Mo2VN3 [R32, No. 155]; SevenNet-l3i5 (machine-learned potential); unit cell volume (hexagonal axes, Z = 3) 175.4 Å³
chalcopyrite InAgSe2; MACE-MPA-0 (machine-learned potential); cell volume V (Z = 4) 466.4 Å³; volume per atom 29.15 Å³
SrTe [P63/mmc]; PBEsol; cell volume 146.8 Å³; number of formula units Z 2; volume per atom 36.69 Å³
MgVCo2 [Fm-3m]; r2SCAN; unit cell volume 200.0 Å³; number of formula units Z 4; volume per atom 12.50 Å³
BiSrBaAsO6 [R3, No. 146]; LC-ωPBE; unit cell volume (hexagonal axes, Z = 3) 415.0 Å³
Al4Se3S [P3m1, No. 156]; revPBE+D3(BJ); unit cell volume 183.8 Å³; number of formula units Z 1; volume per atom 22.97 Å³
CsRaI3 [P63/mmc]; r2SCAN+rVV10; unit cell volume (10 atoms) 473.7 Å³; volume per atom 47.37 Å³
RhZr2Se6 [R-3]; r2SCAN; cell volume (hexagonal axes) 676.1 Å³; number of atoms in the cell 27; volume per atom 25.04 Å³
Ne [Fm-3m, No. 225]; HSE06+D3 (remark: doubtful: two programs disagree under rVV10); conventional cell volume 72.21 Å³; number of atoms in the cell 4; volume per atom 18.05 Å³
ScS [Immm, No. 71]; PBEsol; volume of the unit cell 68.39 Å³; number of atoms in the cell 4
Mo2Se3Te [P3m1, No. 156]; PET-OMAD-S+D3(BJ) (machine-learned potential); unit cell volume 117.9 Å³; number of formula units Z 1; volume per atom 19.65 Å³
Ga3AlPt4Ge4 [P-43m, No. 215]; PBEsol; unit cell volume 210.0 Å³; number of atoms in the cell 12
CuCo2MnN [P4/mmm, No. 123]; LDA (remark: doubtful); cell volume 48.58 Å³; number of formula units Z 1
TiSeF8 [P-1, No. 2]; r2SCAN+rVV10; unit cell volume (20 atoms) 319.8 Å³
rock-salt SnS [Fm-3m, No. 225]; PBEsol; volume of the conventional unit cell 188.3 Å³; number of atoms in the cell 8
Pb3SnGe4 [P-43m, No. 215]; PBE+rVV10L; volume of the conventional unit cell 257.9 Å³; number of atoms in the cell 8
OsO2 [P42/mnm]; r2SCAN; volume of the unit cell (Z = 2) 63.72 Å³
V7NaO8 [Fm-3m, No. 225]; r2SCAN; unit cell volume (Z = 4) 631.7 Å³
In3AsSb2 [P3m1]; PET-OMAD-S (machine-learned potential); volume of the unit cell (6 atoms) 194.6 Å³; volume per atom 32.44 Å³
SnPbO3 [Fd-3m, No. 227]; rev-vdW-DF2; unit cell volume 1224 Å³; number of atoms in the cell 80
W2Mo2Se7S [Cm, No. 8]; vdW-DF2; unit cell volume 552.6 Å³; number of atoms in the cell 24
In3YO6 [R3, No. 146]; HSE06; unit cell volume (hexagonal axes, Z = 3) 393.9 Å³
TiZr2HfO8 [I-42m, No. 121]; SevenNet-l3i5+D3(BJ) (machine-learned potential); unit cell volume 266.2 Å³; number of formula units Z 2
C4H16Cl2CuN4O8 [P-1, No. 2]; r2SCAN+rVV10; unit cell volume 306.6 Å³; number of atoms in the cell 35